Computed values

LaVO3 [Pnma] by r2SCAN+rVV10 => unit cell volume (20 atoms) 238.4 Å³
ScZr3Ni2 [No. 42] by GGA-PBEsol => unit cell volume (Z = 4) 424.3 Å³
Rb3Fe2Br2Cl7 [C2/m] by r2SCAN+U+rVV10 => unit cell volume 749.6 Å³, number of formula units Z 2
LaPd3N2I2 [No. 9] by BLYP => unit cell volume (Z = 4) 849.5 Å³
Ca4Sb2Se [No. 187] by MACE-MPA-0 (machine-learned potential) => unit cell volume 245.8 Å³, number of atoms in the cell 7
GeO2 [Pbcn] by HSE => unit cell volume (36 atoms) 331.6 Å³
NaTi2O4 [No. 59] by r2SCAN+U => unit cell volume (Z = 4) 351.7 Å³
Cs4AuHF2 [No. 10] by r2SCAN+rVV10 => unit cell volume 256.2 Å³, number of atoms in the cell 8
Ca3NiPd [No. 11] by r²SCAN => unit cell volume (Z = 2) 248.7 Å³
Pt2Cd2SSe3 [No. 160] by r²SCAN => unit cell volume (hexagonal axes) 475.1 Å³, number of formula units Z 3, volume per atom 19.80 Å³
TiTaN2 [No. 164] by MACE-MPA-0 (machine-learned potential) => unit cell volume 41.59 Å³, number of formula units Z 1
Pd2Ge [No. 194] by GGA-PBEsol => unit cell volume 87.68 Å³, number of atoms in the cell 6
Rb3Ag2ZnF9 [No. 164] by r²SCAN => unit cell volume (Z = 1) 233.8 Å³, volume per atom 15.59 Å³
SrCd2F6 [No. 162] by DFT-LDA => unit cell volume (9 atoms) 140.7 Å³
HgTe [No. 194] by GGA-PBEsol (remark: doubtful: it relaxed to a cell whose proportions differ from the given one's by over 8%) => unit cell volume (4 atoms) 134.3 Å³
Lu2Mo2C3 [No. 12] by r²SCAN => unit cell volume 196.3 Å³, number of atoms in the cell 14
MnFeIr2Co2In2 [No. 23] by r²SCAN => unit cell volume 467.4 Å³, number of atoms in the cell 32
TiMoN [No. 109] by MACE-MPA-0 (machine-learned potential) => unit cell volume (12 atoms) 145.8 Å³
Ge2AlGa3O8 [P1] by r²SCAN => unit cell volume 202.7 Å³, number of formula units Z 1
CaCu5-type ThNi5 by MACE-MPA-0 (machine-learned potential) => unit cell volume 84.47 Å³, number of atoms in the cell 6
RbGaTe2 [No. 140] by rSCAN => unit cell volume (16 atoms) 554.4 Å³, volume per atom 34.65 Å³
Sr2GeVO6 [No. 139] by r2SCANh => unit cell volume (Z = 2) 223.2 Å³
BaHF [No. 216] by PET-OMat-S (machine-learned potential) => unit cell volume 250.6 Å³, number of atoms in the cell 12
Pd7AuAs2 [No. 139] by r²SCAN => unit cell volume 324.6 Å³, number of atoms in the cell 20
SnSiC4N8 [No. 215] by GGA-PBEsol => unit cell volume 340.9 Å³, number of formula units Z 1
YMn6Sn6 [P6/mmm] by CHGNet 0.3.0 (machine-learned potential) => unit cell volume (Z = 1) 232.6 Å³
TaNiSi [No. 216] by MACE-MPA-0 (machine-learned potential) => unit cell volume 178.9 Å³, number of formula units Z 4
Mn2Ge [No. 194] by HSE (remark: doubtful) => unit cell volume 99.39 Å³, number of atoms in the cell 6
AsN [No. 12] by PET-OMat-S+D3(BJ) (machine-learned potential) => unit cell volume (Z = 4) 191.8 Å³
Ti6AlSiC4 [P-6m2] by GGA-PBEsol => unit cell volume (Z = 1) 145.0 Å³
Fe5Co3B4 [No. 8] by DFT-LDA => unit cell volume (Z = 2) 198.2 Å³
rock-salt CdTe by GGA-PBE => unit cell volume 232.4 Å³, number of atoms in the cell 8